First-principles data

Compound  Symmetry  Method  Result
CuCrO4  No. 63  r²SCAN+rVV10  unit cell volume 273.4 Å³; number of atoms in the cell 24
alpha-PdCl2  Pnnm  r²SCAN+rVV10  unit cell volume 143.3 Å³; number of formula units Z 2; volume per atom 23.88 Å³
AuSb  No. 63  r²SCAN+rVV10  unit cell volume (Z = 4) 189.8 Å³
WTiC2  P-6m2  r2SCAN meta-GGA  unit cell volume 47.65 Å³; number of atoms in the cell 4
WO3  Pm-3m  r2SCAN meta-GGA  unit cell volume 54.85 Å³; number of formula units Z 1; volume per atom 13.71 Å³
Sc3InS  No. 62  r²SCAN+rVV10  unit cell volume 430.6 Å³; number of formula units Z 4; volume per atom 21.53 Å³
AgGa2Si2AsP4  No. 1  r2SCAN meta-GGA  unit cell volume 202.1 Å³; number of formula units Z 1
TiSnTe  No. 129  r2SCAN meta-GGA  unit cell volume (Z = 2) 134.9 Å³; volume per atom 22.48 Å³
ordered Zn0.75Cd0.25  No. 139  AM05  unit cell volume (8 atoms) 123.5 Å³; volume per atom 15.44 Å³
LiYP2Se6  No. 163  HSEsol  unit cell volume (Z = 2) 511.0 Å³; volume per atom 25.55 Å³
ZrPtPd2Ge2  P2/m  PET-OMAD-S (machine-learned potential)  unit cell volume (12 atoms) 192.4 Å³; volume per atom 16.03 Å³
La2GaSi2  Immm  r2SCAN meta-GGA  unit cell volume (10 atoms) 237.7 Å³; volume per atom 23.77 Å³
AsTe3  No. 150  r²SCAN+rVV10  unit cell volume (Z = 2) 336.7 Å³
PbSnSe2  No. 160  r²SCAN+rVV10  unit cell volume (hexagonal axes, Z = 3) 369.8 Å³
TmNi2Si2  No. 139  r2SCAN meta-GGA  unit cell volume (Z = 2) 144.1 Å³; volume per atom 14.41 Å³
PdPt2I6  No. 2  r²SCAN+rVV10  unit cell volume (Z = 2) 580.3 Å³
ordered Hg0.2Mg0.8Se0.8Te0.2  No. 44  vdW-DF3-opt2  unit cell volume (20 atoms) 568.9 Å³; volume per atom 28.44 Å³
Tb3Ga5  Pnma  r2SCAN meta-GGA  unit cell volume 675.5 Å³; number of atoms in the cell 32
orthorhombic GeS  Pnma  r²SCAN+rVV10  unit cell volume (8 atoms) 168.6 Å³
HgAlSCl  No. 156  HSE06 hybrid DFT  unit cell volume 119.5 Å³; number of formula units Z 1
Sn3O2I2  C2/m  rVV10  unit cell volume (Z = 2) 387.7 Å³; volume per atom 27.70 Å³
NaZnAs  No. 129  PET-MAD-S 1.6+D3(BJ) (machine-learned potential)  unit cell volume (Z = 2) 116.2 Å³
beta′-CuZn  -  DFT-LDA  unit cell volume 23.79 Å³; number of formula units Z 1
YCoNb2O8  No. 13  PBE+U  unit cell volume (Z = 2) 296.2 Å³
Mg3FeAlGeO8  No. 160  r²SCAN+U  unit cell volume (hexagonal axes, 42 atoms) 419.2 Å³
MnFeO2(OH)2  No. 4  r2SCAN meta-GGA  unit cell volume 133.0 Å³; number of formula units Z 2
Ba2TiSnO6  No. 38  PET-MAD-S 1.6 (machine-learned potential)  unit cell volume 272.6 Å³; number of formula units Z 2
BaSn2S5  Pccn  BLYP  unit cell volume 929.6 Å³; number of atoms in the cell 32; volume per atom 29.05 Å³
MnTaMoIr  No. 216  DFT (PBEsol)  unit cell volume 236.4 Å³; number of formula units Z 4
C5H8F4N2O  No. 15  DFT-LDA  unit cell volume (80 atoms) 636.6 Å³; volume per atom 7.957 Å³
ordered Cd0.5Hg0.5Se0.5Te0.5  No. 156  DFT (PBE)  unit cell volume (4 atoms) 133.5 Å³; volume per atom 33.37 Å³
YCo2SiP  No. 107  HISS  unit cell volume 139.5 Å³; number of formula units Z 2; volume per atom 13.95 Å³